formula, symmetry, method, remark, result
hexagonal BaBeSiO4, No. 173, r²SCAN+rVV10, -, volume of the unit cell 179.9 Å³; number of atoms in the cell 14
orthorhombic potassium calcium osmium phosphide (KCaOs4P4), No. 65, r²SCAN+rVV10, -, volume of the unit cell 357.8 Å³; number of atoms in the cell 20; volume per atom 17.89 Å³
fcc elemental tin, -, r²SCAN, -, volume of the unit cell 108.8 Å³; number of atoms in the cell 4
trigonal gallium aluminum arsenide (Ga2AlAs3), No. 156, PET-OMAD-S+D3(BJ) (machine-learned potential), -, volume of the unit cell 132.6 Å³; number of atoms in the cell 6
tetragonal LaNiRhGa2 intermetallic, No. 129, r²SCAN, -, volume of the unit cell 179.5 Å³; number of atoms in the cell 10; volume per atom 17.95 Å³
CaAg2S2, P-3m1, r²SCAN+rVV10, -, volume of the unit cell 102.2 Å³; number of atoms in the cell 5; volume per atom 20.43 Å³
orthorhombic potassium magnesium platinum sulfide (K4MgPtS4), No. 49, HSE06, -, volume of the unit cell 537.8 Å³; number of formula units Z 2
orthorhombic MgTi2O5 (magnesium dititanate), No. 36, BLYP, -, volume of the unit cell 386.0 Å³; number of formula units Z 4
monoclinic cadmium magnesium sulfide (Cd5MgS6), No. 8, PET-OMat-S (machine-learned potential), -, volume of the unit cell (Z = 2) 614.7 Å³
cubic MgAg2Al intermetallic, No. 225, r²SCAN, -, volume of the unit cell 269.4 Å³; number of atoms in the cell 16
tetragonal Ti2NbCu12 intermetallic, No. 87, HSE06, -, volume of the unit cell (30 atoms) 384.2 Å³
tetragonal CaDy3Ni6P6O2, No. 99, r²SCAN, -, volume of the unit cell 258.7 Å³; number of atoms in the cell 18; volume per atom 14.37 Å³
tetragonal Cu2NiIn intermetallic, No. 129, PET-OMat-S (machine-learned potential), -, volume of the unit cell (8 atoms) 110.3 Å³
In4PN3, P-43m, GGA-PBE, -, volume of the unit cell (8 atoms) 147.0 Å³; volume per atom 18.38 Å³
cubic W3Rh intermetallic, No. 221, MS0, -, volume of the unit cell (4 atoms) 60.57 Å³; volume per atom 15.14 Å³
ScWCl6, Fm-3m, r²SCANh, -, volume of the unit cell 942.4 Å³; number of atoms in the cell 32; volume per atom 29.45 Å³
trigonal manganese iron fluoride (Mn2FeF6), No. 162, GGA-PBE, -, volume of the unit cell (9 atoms) 115.2 Å³
orthorhombic Hf3TiV2Si4Ge2, No. 25, GGA-PBEsol, -, volume of the unit cell 185.0 Å³; number of formula units Z 1
rhombohedral titanium vanadium oxide (TiVO3), No. 148, GGA-PBE, not the ground state, "volume of the unit cell (hexagonal axes, 30 atoms) 309.1 Å³"
trigonal HgMg2Te2Se, No. 156, GGA-PBEsol, -, volume of the unit cell 189.8 Å³; number of formula units Z 1
hexagonal YSc5Ga3 intermetallic, No. 182, GGA-PBE, -, volume of the unit cell 386.3 Å³; number of formula units Z 2; volume per atom 21.46 Å³
tetragonal yttrium oxide (YO2), No. 136, MACE-MPA-0 (machine-learned potential), -, volume of the unit cell (Z = 2) 99.06 Å³
trigonal Sr3OSe2, No. 164, mBEEF, -, volume of the unit cell 157.7 Å³; number of formula units Z 1
cubic Be (beryllium), No. 223, r²SCAN, -, volume of the unit cell (8 atoms) 64.40 Å³
cubic Pb2ZnWO6 (lead zinc tungstate), No. 225, GGA-PBEsol, -, volume of the unit cell 508.0 Å³; number of formula units Z 4
Heusler TiNi2Ga, -, r²SCAN+rVV10, -, volume of the unit cell (Z = 4) 196.6 Å³
perovskite strontium cerium oxide, -, r²SCAN, -, volume of the unit cell 318.8 Å³; number of atoms in the cell 20
Hf3AlC2 MAX phase, -, r²SCAN, -, volume of the unit cell 182.9 Å³; number of atoms in the cell 12
orthorhombic ZnS (zinc monosulfide), No. 62, r²SCAN+D4, -, volume of the unit cell 164.3 Å³; number of formula units Z 4
GaScAl2O6, Imm2, GGA-PBEsol, -, volume of the unit cell 186.9 Å³; number of formula units Z 2
monoclinic HfPt2S2Se4, No. 8, BEEF-vdW, doubtful: it relaxed to a cell whose proportions differ from the given one's by over 8%, volume of the unit cell (Z = 2) 441.8 Å³
trigonal calcium gadolinium oxide (Ca2GdO3), No. 164, r²SCAN+rVV10, -, volume of the unit cell 83.04 Å³; number of atoms in the cell 6